DFT results

rock-salt ZrN (Fm3̄m, cubic) by DFT-r2SCAN → unit-cell volume 96.45 Å³, number of atoms in the cell 8
AlSb (F-43m) by DFT-PBE → unit-cell volume 244.2 Å³, number of atoms in the cell 8
As (Cmce) by r2SCAN+D3(BJ) → unit-cell volume (8 atoms) 186.6 Å³, volume per atom 23.33 Å³
hexagonal BaCl₂ by PET-MAD-S 1.6+D3(BJ) (machine-learned potential) → unit-cell volume 260.5 Å³, number of formula units Z 3, volume per atom 28.95 Å³